First-principles data

## Ti4FeN2 in Cmcm, no. 63
r²SCAN results
interband ε_2 averaged over 800–2500 nm: 31

## TiNi4Ge in C2/m, no. 12
r²SCAN results
interband ε_2 averaged over 800–2500 nm: 37

## Ba2Au7Sn in P-4m2, no. 115
r²SCAN results
interband ε_2 averaged over 800–2500 nm: 36

## SrAu4Zn2 in I4/mmm
r²SCAN results
interband ε_2 averaged over 800–2500 nm: 30

## Ti2NiPt in Pmmn, no. 59
r²SCAN results
interband ε_2 averaged over 800–2500 nm: 46

## Fe4Pd5Cu in P4/mmm, no. 123
r²SCAN results
interband ε_2 averaged over 800–2500 nm: 25

## LiLaSb2 in P4/nmm, no. 129
r2SCAN+rVV10 results
interband ε_2 averaged over 800–2500 nm: 9.9

## Hf2PtP in P21/m
r²SCAN results
interband ε_2 averaged over 800–2500 nm: 31

## CaRhAs2 in Pnma, no. 62
r²SCAN results
interband ε_2 averaged over 800–2500 nm: 18

## La2BC2 in C2/m
r²SCAN results
interband ε_2 averaged over 800–2500 nm: 7.4